First-principles data

With DFT (r2SCAN), we obtain for BCaO4Y (Pnma) a shear modulus of 50.1 GPa, a Young's modulus of 129 GPa, a Poisson ratio of 0.29, a density of 3.77 g/cm³, a hydrostatic bulk modulus of 100 GPa and a universal anisotropy index of 0.60. With DFT (r2SCAN), we obtain for CuNi2Pt (I-4m2) a calculated band gap with spin-orbit coupling of 0.00 eV. With DFT (r2SCAN), we obtain for BiTiZr4 (C2/c) a width of hyperbolic range of 0.00 eV and a mean interband ε2 from 800 to 2500 nm of 46. Calculations on GaPdRuZr (F-43m) with WC yield a volume of 15.7 Å³/atom. With r²SCAN with HSE06 band edges, we obtain for a H interstitial in columbite-type magnesium niobate (under the most favorable growth conditions for the defect) a formation energy with Fermi level in mid gap of -0.03 eV. With r²SCAN+rVV10 with HSE06 band edges, we obtain for a vanadium-on-Ca substitution in anti-Ruddlesden–Popper Bi2Ca4O (Wyckoff position 4c at (0, 0.5, 0), growth conditions giving the defect its lowest formation energy) a formation energy with Fermi level in mid gap of 0.34 eV. With r²SCAN + spin-orbit coupling, we obtain for TaO2 (tantalum dioxide) (I4_1/a) (remark: The undoped crystal's own electrons and holes change the coefficient by 10 μV/K or more up to 10¹⁹ per cm³ at 600 K and up to 10²⁰ at 900 K, and the second set's often at heavier doping and lower temperature too. Those values, of which some even have their sign reversed, hang on the gap, and on giving electrons and holes the same relaxation time. r2SCAN usually makes a gap too narrow. HSE06 gives these bands a gap of 1.32 eV; The holes are so heavy that they may hop rather than move in bands, which the calculation assumes) a undoped Seebeck coefficient (600 K) of -303 μV/K and a undoped Seebeck coefficient (900 K) of -218 μV/K. Calculations on Zr26La5.5Hf2.7O65.8 glass with r²SCAN+rVV10 (remark: a learned potential made the glass) yield a mean Born charge (Hf) of 5.00 e, a mean Born charge (La) of 4.31 e, a mean Born charge (O) of -2.60 e and a mean Born charge (Zr) of 5.11 e. Calculations on P-4m2 Ga2AsP(100) [zincblende (110)] on Fm-3m K2SiF6(110) with r²SCAN+rVV10 yield a work of separation of 0.32 J/m², a shortest distance across of 2.17 Å and an interface dipole of 1.03 eV. Calculations on ClGdO4Sb2 (P4/mmm) with DFT (r2SCAN) yield a volume of 15.8 Å³/atom. Calculations on K3Os2P3 (P2_1/m) with DFT (r2SCAN) yield a formation energy of -0.48 eV/atom. With DFT (r2SCAN), we obtain for F11RbTc2 (Ibam) a volume of 17.9 Å³/atom. Calculations on the (001) surface of Pd3CuZn (Cmcm) (8.1 Å film) with DFT (PBEsol) yield a work function of 5.00 eV. With DFT (r2SCAN), we obtain for Ga2RhY (Cmcm) a permittivity at 633 nm (ε1) of -2.2 and a permittivity at 633 nm (ε2) of 18. Calculations on Co2RuIr2 (P-3m1) with DFT (r2SCAN) yield a resistivity times mean free path along worst axis of 20.3 ×10⁻¹⁶ Ω m². With DFT (r2SCAN), we obtain for Na17Al5O16 (Cm) a bulk modulus of 66 GPa.